{"compound": "CoPt2", "space_group": "I4_1/amd, tetragonal", "method": "r²SCAN + SOC", "spin-only saturation magnetization μ₀M_s [T]": 0.79}
{"compound": "ordered CaS0.75Se0.25", "space_group": "P4/mmm, tetragonal", "system": "1.5 GPa", "method": "TM", "calculated bandgap energy [eV]": 2.23}
{"compound": "KNaTeO3", "space_group": "P-3, trigonal", "method": "r2SCAN", "electron DOS mass mde [m₀]": 2.6, "electron effective density of states (Nc) at 300 K [cm^-3]": 1e+20, "energy difference between the first and second conduction bands [eV]": 0.59, "mh* [m₀]": 2.4, "hole DOS mass mdh [m₀]": 2.5, "300 K effective density of valence-band states NV [cm^-3]": 1e+20}
{"compound": "PtAu3In2", "space_group": "C2/m, monoclinic", "system": "neutral gold monovacancy (V_Au) (12-fold site), calculated in a cell of 36 atoms", "method": "PBEsol", "electronic DOS in a window of about ±0.4 eV centered on the Fermi energy [states/eV per atom]": 0.340}
{"compound": "Zn2VO4", "space_group": "Fd-3m, cubic", "method": "SOGGA", "E_f [eV/atom]": -1.75}
{"compound": "Bi2F7", "space_group": "P2_1/m, monoclinic", "method": "r²SCAN+rVV10", "atomic volume [Å3/atom]": 14.6}
{"compound": "SrNb2Ir2", "space_group": "I4/mmm, tetragonal", "method": "r2SCAN", "electric field gradient Vzz at Sr [×10²¹ V/m²]": 3.81, "Sr quadrupolar asymmetry parameter ηQ": 0.00, "abs(CQ) for Sr [MHz]": 28.1, "highest-frequency Sr NQR line [MHz]": 4.69, "electric field gradient Vzz at Nb [×10²¹ V/m²]": 11.4, "Nb quadrupolar asymmetry parameter ηQ": 0.00}
{"compound": "ZrMo2Mn", "space_group": "F-43m, cubic", "system": "cell parameters taken from TiMo2Mn", "method": "PBEsol", "calculated bandgap energy [eV]": 0.00}
{"compound": "GdWN3", "space_group": "Pna21", "method": "r²SCAN, with HSE06's ε∞", "maximum zone-center phonon frequency with LO-TO splitting [cm^-1]": 971, "width of the range with a negative dielectric constant within the 770–1250 cm⁻¹ window [cm^-1]": 63}
{"compound": "CaIr2P2", "space_group": "P3_221, trigonal", "system": "T = 600 K", "method": "r2SCAN", "lattice thermal conductivity [W m⁻¹ K⁻¹]": 2.4, "isotopically pure lattice thermal conductivity [W m⁻¹ K⁻¹]": 2.4, "lattice thermal conductivity including grain-boundary scattering (100 nm grains) [W m⁻¹ K⁻¹]": 1.8, "phonon thermal diffusivity [mm²/s]": 1.1, "ρc_v [MJ/(m³ K)]": 2.24, "Cv-weighted anharmonic phonon linewidth as % of frequency": 2.3}
{"compound": "Sc4RhPd2Zn", "space_group": "R-3m, rhombohedral", "method": "r2SCAN", "bulk modulus [GPa]": 114}
{"compound": "Sr3B2S6", "space_group": "C2/m", "method": "r2SCAN", "E_f [eV/atom]": -1.53}